Computed values

compound; symmetry; functional; result
CaRh3Si2; Imma; r2SCAN; "44 component of the elastic stiffness tensor in Voigt notation 93.9 GPa; 55 component of the elastic stiffness tensor in Voigt notation 82.8 GPa; 66 component of the elastic stiffness tensor in Voigt notation 78.4 GPa"
Nd3Co3Ga; Cmcm; r2SCAN; "44 component of the elastic stiffness tensor in Voigt notation 18.7 GPa; 55 component of the elastic stiffness tensor in Voigt notation 12.1 GPa; 66 component of the elastic stiffness tensor in Voigt notation 21.3 GPa"
CsMgPO4 (caesium magnesium phosphate); P2_1/c; r2SCAN; 46 component of the elastic stiffness tensor in Voigt notation -0.7 GPa
ScNiRhSi2; I-4m2; r2SCAN; "11 component of the elastic stiffness tensor in Voigt notation 238 GPa; 12 component of the elastic stiffness tensor in Voigt notation 106 GPa; 13 component of the elastic stiffness tensor in Voigt notation 130 GPa; 33 component of the elastic stiffness tensor in Voigt notation 289 GPa; 44 component of the elastic stiffness tensor in Voigt notation 81.7 GPa; 66 component of the elastic stiffness tensor in Voigt notation 88.4 GPa"